We ran r²SCAN on Nb5Si3 (I4/mcm) and found that its vibrational entropy S<sub>vib</sub> at T = 50 K is 7.2 J/(mol K), its vibrational entropy S<sub>vib</sub> at T = 100 K is 43.2 J/(mol K), its vibrational entropy S<sub>vib</sub> at T = 200 K is 125.6 J/(mol K), its vibrational entropy S<sub>vib</sub> at T = 298 K is 190.4 J/(mol K), its vibrational entropy S<sub>vib</sub> at T = 600 K is 320.0 J/(mol K) and its vibrational entropy S<sub>vib</sub> at T = 1000 K is 420.0 J/(mol K). We ran r2SCAN+rVV10 on amorphous In<sub>2</sub>O<sub>3</sub>-Ga<sub>2</sub>O<sub>3</sub>-SnO<sub>2</sub>-ZnO (molar ratio 39.4:18.1:28.3:14.2) (remark: a learned potential made the glass) and found that its vibrational entropy at 300 K is 2.56 k_B per atom and its zero-point energy is 64.1 meV/atom. When Ca<sub>8</sub>Pd<sub>6</sub>Sr (R-3, #148) is calculated with r²SCAN, the energy above the ground-state hull is 65 meV/atom, the E<sub>coh</sub> is 3.42 eV per atom, the density of states at the Fermi level is 0.41 per eV per atom, the band-structure Sommerfeld coefficient γ<sub>band</sub> is 14.5 mJ/(mol K²) and the theoretical density is 4.37 g/cm³. When Co<sub>14</sub>Ga<sub>3</sub>Y<sub>2</sub> (R3m, #160) is calculated with r²SCAN, the energy above the ground-state hull is 40 meV/atom, the E<sub>coh</sub> is 4.53 eV per atom, the density of states at the Fermi level is 0.69 per eV per atom, the band-structure Sommerfeld coefficient γ<sub>band</sub> is 31.0 mJ/(mol K²) and the theoretical density is 8.07 g/cm³.